Calculated properties

compound & space group & method & result \\
\hline
ordered Sc7Zr0.5Ti0.5 & Amm2, orthorhombic & r2SCAN & mean Bader basin volume (Sc) 20.5 Å³; mean Bader basin volume (Zr) 46.1 Å³; mean Bader basin volume (Ti) 36.4 Å³ \\
Rh5Sn & C2/m, monoclinic & r2SCAN & mean Bader basin volume (Rh) 14.8 Å³; mean Bader basin volume (Sn) 14.1 Å³ \\
ZrRhAuZn & I-4m2 & r2SCAN & mean Bader basin volume (Zr) 12.8 Å³; mean Bader basin volume (Rh) 18.7 Å³; mean Bader basin volume (Au) 20.7 Å³; mean Bader basin volume (Zn) 13.1 Å³ \\
Sc6As2Te3Se & C2/m & r2SCAN & mean Bader basin volume (Sc) 11.9 Å³; mean Bader basin volume (As) 31.2 Å³; mean Bader basin volume (Te) 37.1 Å³; mean Bader basin volume (Se) 30.2 Å³ \\